| crystal | space group | case | functional | remark | result |
|---|---|---|---|---|---|
| beryllium silicon nitride (120) on an indium monosulfide (010) substrate | - | - | r2SCAN+rVV10 | - | work of separation W_sep 1.98 J m-2; minimum atom–atom distance between film and substrate 2.15 Å; interface dipole -1.13 eV |
| brownmillerite In₂Sr₂O₅ | Ima2, No. 46 | - | DFT (r2SCAN) | - | Fröhlich polaron constant α of conduction electrons 1.66; electron polaron binding energy 93 meV; electron polaron mass 0.44 mₑ; mean polar LO phonon energy 55 meV |
| 4H-SiC | P6₃mc, No. 186 | Zn substitutional on C, site 2b at 1/3 2/3 0.44 | hybrid DFT (HSE06) | further charges may be stable | (4+/3+) defect level above the top of the valence band 0.34 eV; (4+/3+) defect level below the bottom of the conduction band 2.80 eV; (3+/2+) defect level above the top of the valence band 0.59 eV; (3+/2+) defect level below the bottom of the conduction band 2.55 eV; (2+/+) defect level above the top of the valence band 0.90 eV; (2+/+) defect level below the bottom of the conduction band 2.24 eV |
| Ga₄Cu₄Ba | I4/m, No. 87 | - | DFT (r2SCAN) | - | heat of formation -0.21 eV atom⁻¹ |
| fluorite CaF₂ | - | Y substitutional on Ca | hybrid DFT (HSE06) | shallow levels aren't counted | highest stable charge state 1 e |
| bismuth metasilicate (110) on a strontium titanate (110) substrate | - | - | r2SCAN+rVV10 | - | work of separation W_sep 1.16 J m-2; minimum atom–atom distance between film and substrate 2.10 Å; interface dipole -1.08 eV |
| Ba₂SiGeSe₆ | C2, No. 5 | - | DFT-PBEsol | - | CBM effective mass 0.35 mₑ |
| RbYS₂(101̄4)/ScNiSb(110) interface | - | - | r2SCAN+rVV10 with HSE06 band edges | - | VBO (RbYS₂ relative to ScNiSb) -2.31 eV; CBO (RbYS₂ relative to ScNiSb) 0.55 eV |
| Fm-3m HfB12(110) on P-4m2 CdZnTe2(100) [zincblende (110)] | - | - | r2SCAN+rVV10 with HSE06 band edges | this method failed a lab check: a barrier's change between two metals on one substrate | E_c − E_F at the interface 0.87 eV; E_F − E_v at the interface 0.66 eV |
| GaAs₀.₁₂₅P₀.₈₇₅/Al₀.₉₃₇₅Ga₀.₀₆₂₅As₀.₀₆₂₅P₀.₉₃₇₅ heterostructure, strained to GaAs₀.₁₂₅P₀.₈₇₅ (001) | - | - | HSE06 with spin–orbit coupling | - | CBO (Al₀.₉₃₇₅Ga₀.₀₆₂₅As₀.₀₆₂₅P₀.₉₃₇₅ relative to GaAs₀.₁₂₅P₀.₈₇₅) -0.563 eV; VBO (GaAs₀.₁₂₅P₀.₈₇₅ relative to Al₀.₉₃₇₅Ga₀.₀₆₂₅As₀.₀₆₂₅P₀.₉₃₇₅) 0.604 eV; calculated band gap of GaAs₀.₁₂₅P₀.₈₇₅ 2.149 eV; calculated band gap of Al₀.₉₃₇₅Ga₀.₀₆₂₅As₀.₀₆₂₅P₀.₉₃₇₅ 2.190 eV |
| PbZr₃Ba₄O₁₂ | Im3̄m, No. 229 | +1.6% uniaxial strain along [111], other dimensions held | DFT (r2SCAN) | without LO-TO splitting | maximum zone-center phonon frequency (no LO-TO splitting) 742 1/cm |
| Li4Ta3NbO12 | R3 | Eu on Li's site, site 3a at 0 0 0 | r2SCAN with HSE06 band edges | further charges may be stable | number of unpaired electrons per defect of charge +3 5; number of unpaired electrons per defect of charge +2 6; number of unpaired electrons per defect of charge +1 7 |
| ZnAu₃Ti | C2/m, No. 12 | - | DFT (r2SCAN) | - | volume magnetization μ_0M 0.19 T; electron spin polarisation at ε_F 7 % |
| inverse Heusler CoFe₂Ti | - | - | DFT (r2SCAN) | - | d ln M/d ln V 1.26; hydrostatic bulk modulus 161 GPa |
| V₃B₄(001) on an antimony(0001) substrate | - | - | r2SCAN+rVV10 | - | work of separation W_sep 2.14 J m-2; minimum atom–atom distance between film and substrate 2.52 Å; ΔΦ (V₃B₄ relative to Sb) -0.20 eV |
| alpha-BaZrP₂O₈ | - | conduction-band electrons | HSE06 with spin–orbit coupling | - | max. power factor/τ (T = 300 K) 16 ×10¹⁰ W/(m K² s); max. power factor/τ (T = 600 K) 23 ×10¹⁰ W/(m K² s); max. power factor/τ (T = 900 K) 26 ×10¹⁰ W/(m K² s) |
| SnMn₂ZnO₆ | R3, No. 146 | - | r2SCAN+U and HSE06 | - | ε(0) 16.5 |
| Sn₂NpLiCl₈ | P1̄, No. 2 | - | r2SCAN+U | - | magnetic moment at the Np site 3.70 μ_B |
| vacancy-ordered double perovskite ZrRb₂Cl₆ | - | (111) slab, RbCl₃ termination above Zr, from the bulk band edges | hybrid DFT (HSE06) | - | surface electron affinity χ 2.88 eV |
| Cu₂Te₂Se₅ | C2/m, No. 12 | - | r2SCAN+rVV10 | - | average Bader volume per Cu atom 14.7 Å³; average Bader volume per Te atom 27.2 Å³; average Bader volume per Se atom 28.7 Å³ |
| La3Pt7Ga4 | C2/m | - | DFT (r2SCAN) | - | occupation n_4s per Ga atom 1.2; band center ε_4s − E_F of occupied Ga states -6.82 eV; occupation n_4p per Ga atom 2.1; band center ε_4p − E_F of occupied Ga states -3.49 eV |
| Al₅P₄As | Cm, No. 8 | neutral F interstitial defect, 50-atom cell, from the pure elements | hybrid DFT (HSE06) | doubtful: it includes the strain energy of another functional's geometry | E_form -1.66 eV |
| SrPd2Sb2 | P4/nmm | dilute Te solute | DFT (r2SCAN) | it replaces Sb; with a chemical potential of -0.63 eV for the replaced atom | heat of solution with respect to the pure elemental solute -0.93 eV |
| TaSr₃N₃ | P6₃/m, No. 176 | - | r2SCAN with spin–orbit coupling | - | valence-band spin-splitting energy 0.00 meV; spin-splitting parameter α of the valence band 0.00 eV Å; conduction-electron spin splitting 0.00 meV; conduction-band spin-splitting coefficient α 0.00 eV Å |